Calculated properties

When MgHfBi [P4/nmm] is calculated with DFT-PBEsol, the unit cell volume (Z = 2) is 140.6 Å³.

We ran DFT-r2SCAN on cubic BaSiF6 [Fm-3m] and found that its unit cell volume is 628.8 Å³ and its number of atoms in the cell is 32.

We ran DFT-r2SCAN on hexagonal WOs3 [P6_3/mmc] and found that its unit cell volume (8 atoms) is 115.6 Å³.

When orthorhombic LaAg2 [Imma] is calculated with DFT-r2SCAN, the unit cell volume is 292.9 Å³ and the number of atoms in the cell is 12.

We ran DFT-PBEsol on hexagonal La2RhCuAs2 [P-6m2] and found that its unit cell volume (Z = 1) is 127.0 Å³.

We ran PET-MAD-S 1.6 (machine-learned potential) on monoclinic Sc6Sb5Te [C2/m] and found that its unit cell volume is 615.8 Å³ and its number of formula units Z is 2.

When Cr6NiPt [Pm-3] is calculated with DFT-r2SCAN, the unit cell volume is 94.96 Å³ and the number of formula units Z is 1.

When tetragonal Ge2SSe [P4/mmm] is calculated with optB88-vdW, the unit cell volume is 88.92 Å³ and the number of formula units Z is 1.

When tetragonal Nb4MnCrB4 [P4/m] is calculated with DFT-PBEsol, the unit cell volume (Z = 1) is 111.1 Å³.

When NaIrO3 [Cmcm] is calculated with DFT-r2SCAN, the unit cell volume is 223.0 Å³ and the number of formula units Z is 4.

We ran DFT-PBE on tetragonal Sr2RuTiO6 [P4/mmm] and found that its unit cell volume (10 atoms) is 122.7 Å³.

When AgHg2TlSe2S2 [Cm] is calculated with optB88-vdW, the unit cell volume (Z = 2) is 451.9 Å³ and the volume per atom is 28.24 Å³.

When monoclinic NiPd4Bi [C2/m] is calculated with DFT-r2SCAN, the unit cell volume (12 atoms) is 188.6 Å³.

We ran DFT-HSE06 on MgBe3S4 [P63mc] and found that its unit cell volume (16 atoms) is 260.0 Å³.

When orthorhombic Cs2AuBi [Cmcm] is calculated with DFT (LDA), the unit cell volume (Z = 4) is 622.0 Å³.

We ran r2SCAN+SOC on monoclinic VTa2Nb2 [C2/m] and found that its unit cell volume is 171.4 Å³ and its number of atoms in the cell is 10.